r2SCAN+rVV10 predicts that Na₂Ga₂TeSe₃ [C2] has an average Na Bader charge of 0.85 e, an average Ga Bader charge of 1.01 e, an average Te Bader charge of -0.81 e and an average Se Bader charge of -0.98 e.